Computed values

[DFT-r2SCAN] Mn3ScN4 (Pm-3m): volume of the conventional unit cell (Z = 1) = 78.80 Å³, volume per atom = 9.850 Å³
[PET-MAD-S 1.6 (machine-learned potential)] SrHgF3 (R3c): unit cell volume (hexagonal axes, Z = 6) = 569.3 Å³